| formula | symmetry | method | result | experiment |
|---|---|---|---|---|
| Pb3Cd4Te2I10 | P-3m1 | r²SCAN+rVV10 | mass density 6.19 g cm⁻³; decomposition energy ΔE_d (compound minus competing phases) 31 meV per atom; cohesive energy 2.45 eV per atom | - |
| ilmenite cobalt titanate | - | r²SCAN+U+rVV10 | mass density 5.01 g cm⁻³; decomposition energy ΔE_d (compound minus competing phases) -11 meV per atom | density = 5 g/cm³ |